First-principles data

Mg2ScPb [P4/mmm] by r2SCAN+SOC => density of electronic states g(E) within roughly 0.2 eV on either side of the Fermi level 0.375 states/eV per atom, mean Fermi speed 6.208 10⁵ m/s
CaMg8Ag4 [I4/mmm, tetragonal] by DFT-r2SCAN => stiffness coefficient c11 106 GPa, stiffness coefficient c12 19.4 GPa, stiffness coefficient c13 29.7 GPa, stiffness coefficient c33 106 GPa, stiffness coefficient c44 17.7 GPa, stiffness coefficient c66 17.8 GPa
bismuth tellurochloride/gallium selenide bilayer by HSE06 with r2SCAN's spin-orbit shift => calculated band gap E_g of GaSe 2.98 eV
Sr2CaAl2Sb4 [C2/m, monoclinic] by r2SCAN+rVV10 => modulus of elasticity in shear 20.9 GPa, Young modulus 53.2 GPa, Poisson's ratio 0.27, ρ_calc 4.63 g/cc, hydrostatic bulk modulus 38.9 GPa, universal anisotropy 0.25
YGaGe [P2/m, monoclinic], 1/1 superlattice by PET-OMAD-S (machine-learned potential) => volume per atom 21.1 Å3/atom
Sc2Zr3Ru2 [C2/m, monoclinic] by DFT-r2SCAN => Bader volume averaged over Sc sites 13.4 Å^3, Bader volume averaged over Zr sites 20.0 Å^3, Bader volume averaged over Ru sites 29.3 Å^3
TlBiPo2 [R-3m, rhombohedral] by r2SCAN+rVV10 => K/G 1.76, longitudinal sound velocity 2.50 km s⁻¹, transverse speed of sound 1.42 km s⁻¹, mean sound velocity v_m 1.58 km s⁻¹, T_Debye 142 K, minimum lattice thermal conductivity 0.27 W/m·K
BaPd2S4 [P2_1/m, monoclinic] by DFT-r2SCAN => effective mass of conduction electrons along a direction inclined 10° to the reciprocal lattice vector a* 0.47 m₀, electron mass 10° off the c-axis 1.4 m₀, conduction-band effective mass along b 1.4 m₀
CsLaCuO3 [C2/m] by DFT-HSE06 => max. abs. magnetic moment per Cu atom (within atomic spheres) 0.63 μB
La4Al [C2/m, monoclinic] by DFT-r2SCAN => ΔE_f -0.16 eV atom⁻¹
Ba4SrAu2O8 [I4/mmm, tetragonal] by DFT-r2SCAN => ∂E_g/∂p -4.0 meV/GPa, calculated change in band gap per unit volumetric strain 0.36 eV, calculated dE_g^dir/d ln V 0.36 eV, hydrostatic bulk modulus 88.9 GPa
CaBi2O6 [P-31m, trigonal], for T = 300 K by DFT-r2SCAN => κ_ph 6.7 W/m·K, lattice thermal conductivity κ_l in the absence of isotopic disorder 6.8 W/m·K, lattice thermal conductivity of a polycrystal with 100 nm grains 4.5 W/m·K, lattice contribution to the thermal diffusivity 3.0 mm²/s, isochoric heat capacity Cv 2.23 MJ/(m³ K), heat-capacity-weighted relative anharmonic linewidth (% of phonon frequency) 1.5
Ruddlesden–Popper Sr3Ti2O7 [I4/mmm, tetragonal], titanium interstitial by DFT-HSE06 (remark: further charges may be stable) => trap level E_t − E_v (+4/+3) 3.44 eV, trap depth E_c − E_t (+4/+3) 0.02 eV, trap level E_t − E_v (+3/+2) 3.46 eV, trap depth E_c − E_t (+3/+2) 0.00 eV, trap level E_t − E_v (+2/+1) 3.46 eV, trap depth E_c − E_t (+2/+1) 0.00 eV
RuCoGe2Si2 [R-3m, rhombohedral] by SevenNet-l3i5 (machine-learned potential) (remark: without LO-TO splitting) => highest phonon wavenumber at q = 0 (without LO–TO splitting) 352 cm^-1
HfZrFe [C2/m, monoclinic] by r2SCAN with spin–orbit coupling => Fe orbital moment for magnetization along [1 0 −2] 0.042 μB, orbital magnetic moment of iron with spins along the b axis 0.029 μB
HfRhPb [Pnma] by N12 => density of electronic states g(E) within roughly 0.4 eV on either side of the Fermi level 0.584 states/eV per atom
Ca4PNSe [Cmcm, orthorhombic] by DFT-HSE06 => calculated minimum direct band gap 1.97 eV, calculated electronic band gap E_g with SOC included 1.68 eV
Cu4HfZrSe6 [Pm], +0.8% uniaxial strain along [010] by r2SCAN+D3(BJ) => lattice parameter along the a axis 6.944 Å, unit-cell parameter b 3.786 Å, c-axis lattice parameter 9.939 Å, ρ_calc 6.454 g/cc, ⟨d_NN⟩ 2.466 Å, shortest Se–neighbor distance in the first coordination shell 2.443 Å
Rb3U2NpSe6 [C2/m, monoclinic] by r2SCAN+rVV10 => conduction-band effective mass 0.59 m₀
InGaB3Sb5 [Cm, monoclinic] by MACE-MPA-0 (machine-learned potential) (remark: without LO-TO splitting) => highest phonon wavenumber at q = 0 (without LO–TO splitting) 415 cm^-1
lanthanum copper oxyselenide (100) on top of zinc selenide (110), fit 2 by r2SCAN+rVV10 with HSE06 band edges => VBO (LaCuOSe relative to ZnSe) 0.681 eV, CBO (LaCuOSe relative to ZnSe) 0.964 eV
CaGeSe2 [Pm, monoclinic] by r2SCAN's bands fitted to HSE06's (with spin-orbit coupling) => bandgap of the input band structure (HSE06 with SOC) 1.05 eV
FeNi2Pt [P4/mmm, tetragonal] by DFT-r2SCAN => bulk elastic modulus 220 GPa
YZr2Al2 [P4/mbm] by DFT-r2SCAN => V_zz at the Al nucleus 2.17 ×10²¹ V/m², (V_xx − V_yy)/V_zz at the Al site 0.06, absolute value of the nuclear quadrupole coupling constant of aluminum 7.68 MHz, highest Al NQR frequency 2.30 MHz